Simulation summary

Sr3Ga2Ge2 (C2/m, #12); r²SCAN; electric field gradient (EFG) V_zz at gallium nuclei: -1.95 ×10²¹ V/m²; EFG asymmetry (Ga): 0.35; magnitude of C_Q(Ga): 8.04 MHz; highest pure quadrupole resonance frequency of gallium: 4.10 MHz; electric field gradient (EFG) V_zz at germanium nuclei: 11.1 ×10²¹ V/m²; EFG asymmetry (Ge): 0.51
Ti4VGa5 (P4/mmm, #123); r²SCAN; resistivity × MFP, worst axis: 27.8 ×10⁻¹⁶ Ω m²
RbBe2F5 (C2), at 300 K; r²SCAN; median group velocity of heat-carrying phonons: 2.0 km s⁻¹
KNaAgF6 (C2, #5); HSE; theoretical band gap: 2.21 eV